Simulation summary

| Formula | Space group | Theory | Result | measured |
|---|---|---|---|---|
| YGG (Y$_{3}$Ga$_{5}$O$_{12}$) | - | PBE+D3 | elastic modulus C$_{33}$ 263 GPa; elastic modulus C$_{44}$ 86.4 GPa; elastic modulus C$_{66}$ 86.4 GPa | C44 95.5 GPa (garnet, single crystal, 300 K) |
| Y$_{2}$PtPd$_{3}$ | No. 166 | PBEsol | elastic modulus C$_{33}$ 254.8 GPa; elastic modulus C$_{44}$ 54.14 GPa; VRH Poisson's ratio 0.328; longitudinal sound velocity v$_{l}$ (polycrystalline) 4.639 km/s; transverse sound velocity v$_{t}$ of the polycrystalline aggregate 2.349 km/s; elastic-constant Debye temperature T$_{D}$ 298.3 K | - |